Calculated properties

| Crystal | Space group | System | Functional | Result | experimental value |
|---|---|---|---|---|---|
| orthorhombic Ag2S | Ama2, No. 40 | - | r²SCAN shifted to the HSE06 gap | refractive index at 589 nm (along a) 2.76; refractive index at 589 nm (along b) 2.92; refractive index at 589 nm (along c) 2.95 | Ag2S (P21/c): refractive index = 3.55 (at 589 nm, only one index listed) |
| alpha-Zn2V2O7 | - | neutral zinc vacancy (Vac_Zn), Zn-rich | r2SCAN meta-GGA | formation energy 6.22 eV | - |